compound & space group & method & r²SCAN bandgap including SOC [eV] \\
\hline
CsRe3Se4Br2 & P21/c & r²SCAN + SOC & 1.54 \\
C11H11N3O3 & P21 & r²SCAN + SOC & 1.82 \\
CsK$_{2}$Ag$_{3}$Bi$_{2}$ & R-3m & r²SCAN + SOC & 0.91 \\
MgSnP2O7 & P-1 & r²SCAN + SOC & 4.04 \\
Cs2Se2 & Pbam & r²SCAN + SOC & 1.61 \\
RbLaSiSe$_{4}$ & P2$_{1}$ & r²SCAN + SOC & 2.57 \\
K$_{3}$PaO$_{4}$ & Cmmm & r²SCAN + SOC & 3.29 \\
Fr$_{2}$K$_{3}$H$_{5}$ & C2/m & r²SCAN + SOC & 3.06 \\
Ag$_{2}$CdSiTe$_{3}$Se & Cm & r²SCAN + SOC & 0.59 \\
AuAlS$_{2}$ & Pccm & r²SCAN + SOC & 1.46 \\
Rb$_{2}$Pt(OH)$_{6}$ & R-3 & r²SCAN + SOC & 2.76 \\